Computed values

Ge2Se3 [P2_1/c, monoclinic]
functional: HSE06 with spin-orbit coupling
Eg (HSE06+SOC): 0.96 eV
E_inv (HSE06, negative for inverted bands): 1.71 eV
topological bandgap Eg,topo (HSE06): 0.00 eV